At the r²SCAN level, Rb₂VF₄ (space group I4/mmm) (spins up-up-down) shows a largest spin moment on one atom of 2.256 μB and an energy relative to the parallel start of -18.41 meV per V atom. At the N12 level, the (100) surface of H2MnOCl2 (space group Pnma) (13.3 Å film) shows a largest spin moment on one atom of 4.440 μB. According to r²SCAN, CsKRhF₆ (space group P3m1) has a largest spin moment on one atom of 0.749 μB. According to HSE06, CaMnF₆ (space group R3̄m) (on the lattice of SrMnF6) has a largest spin moment on one atom of 2.667 μB. According to HISS, H₄NiO₂Br₂ (space group C2/m) has a largest spin moment on one atom of 1.728 μB. According to mBEEF, LiSrCuF6 (space group P312) has a largest spin moment on one atom of 1.171 μB. At the PBEsol level, V2OF4 (space group P-1) (remark: doubtful: it relaxed to a cell whose proportions differ from the given one's by over 8%) shows a largest spin moment on one atom of 1.530 μB. At the PBEsol level, neutral Hᵢ in Li₂HfF₆ (space group P3̄1m) (27-atom cell) (remark: doubtful: the cell's symmetry or starting geometry may have kept it from a lower structure) shows a largest spin moment on one atom of 0.118 μB.